{"compound": "Al3Hf2Mg", "space_group": "#194", "method": "r2SCAN", "zz component of the Mg electric-field-gradient tensor in its principal axis system [×10²¹ V/m²]": 1.14, "asymmetry parameter of the electric field gradient at Mg": 0.00, "Mg quadrupolar coupling magnitude [MHz]": 5.49, "highest zero-field quadrupole resonance frequency of the Mg nuclei [MHz]": 1.65}
{"compound": "HfNb2In", "space_group": "Imm2", "method": "r2SCAN", "zz component of the Hf electric-field-gradient tensor in its principal axis system [×10²¹ V/m²]": 14.2, "asymmetry parameter of the electric field gradient at Hf": 0.74, "Hf quadrupolar coupling magnitude [MHz]": 1153, "highest zero-field quadrupole resonance frequency of the Hf nuclei [MHz]": 233, "zz component of the In electric-field-gradient tensor in its principal axis system [×10²¹ V/m²]": -6.13, "asymmetry parameter of the electric field gradient at In": 0.39}
{"compound": "Mg2ZnZr2", "space_group": "#139", "method": "r2SCAN", "zz component of the Mg electric-field-gradient tensor in its principal axis system [×10²¹ V/m²]": 0.15, "asymmetry parameter of the electric field gradient at Mg": 0.00, "Mg quadrupolar coupling magnitude [MHz]": 0.719, "highest zero-field quadrupole resonance frequency of the Mg nuclei [MHz]": 0.216, "zz component of the Zr electric-field-gradient tensor in its principal axis system [×10²¹ V/m²]": 2.26, "asymmetry parameter of the electric field gradient at Zr": 0.00}
{"compound": "AgAl2Au2La", "space_group": "#164", "method": "r2SCAN", "zz component of the La electric-field-gradient tensor in its principal axis system [×10²¹ V/m²]": -3.63, "asymmetry parameter of the electric field gradient at La": 0.00, "La quadrupolar coupling magnitude [MHz]": 18.1, "highest zero-field quadrupole resonance frequency of the La nuclei [MHz]": 3.87, "asymmetry parameter of the electric field gradient at Ag": 0.00}